Simulation summary

V_H in C7H7LiO4 (P21/c) (site 4e at 0.29 0.58 0.42, in equilibrium with the phases into which the crystal would decompose) was studied in r2SCAN+rVV10 with HSE06 band edges, where its midgap formation energy equals 1.89 eV. Within r2SCAN+rVV10, C16H12BF4FeNO2 (P-1) is found to have an electron density-of-states effective mass of 13 m_0, a conduction band effective density of states Nc at 300 K of 1.2e+21 cm⁻³, a ΔE to next CB of 0.16 eV, a mh of 18 m_0, a hole density-of-states effective mass of 8.9 m_0 and a VB effective density of states at 300 K of 6.6e+20 cm⁻³. Sr6SnO8 (Fm-3m) was studied in r²SCAN, where its Frohlich constant for electrons equals 2.10, its polaron binding energy E_pol (electron) equals 127 meV, its e⁻ polaron eff. mass equals 0.60 m_0, its Fröhlich polaron coupling constant for holes equals 4.58 and its hole polaron binding energy equals 287 meV. Within rVV10, Sc4Te3 (R-3m) (remark: without LO-TO splitting) is found to have a highest phonon wavenumber at q = 0 (without LO–TO splitting) of 218 cm-1.